First-principles data

trigonal Ba3TiAl2O9 (space group P-3m1, #164)
functional: r2SCAN meta-GGA
volume of the conventional unit cell: 183.8 Å³
number of formula units Z: 1
volume per atom: 12.25 Å³

monoclinic Rb5Pu2F12 (space group C2/m, #12)
functional: r2SCAN meta-GGA
unit cell volume: 755.1 Å³
number of formula units Z: 2
volume per atom: 19.87 Å³